We ran r²SCAN on Mn2Ru4Al3In3 in I4/mmm (remark: doubtful: two programs disagree under PBEsol; another spin order may be lower) and found that its total magnetization is 7.47 μB per formula unit.
When CsMn2SnBr8 in P-3, #147 is calculated with r²SCAN+U+rVV10, the total magnetization is 9.0 μB per formula unit.
When potassium tetrasilicate wadeite is calculated with r²SCAN, the total magnetization is 0.00 μB per formula unit.
We ran HSE06 on LiCu3ZrS4 in P-43m, #215 and found that its total magnetization is 0.00 μB per formula unit.
When Ti4GeTe8 in R3m, #160 is calculated with r²SCAN+rVV10, the total magnetization is 0.00 μB per formula unit.
We ran r²SCAN on Sc6As2S in P-62m (remark: the magnetic order is undecided) and found that its total magnetization is 0.00 μB per formula unit.
When Co2Te2BrCl in Pmm2 is calculated with r²SCAN+rVV10, the total magnetization is 0.00 μB per formula unit.
We ran PBEsol on B2 HfCo in Pm-3m and found that its total magnetization is 0.66 μB per formula unit.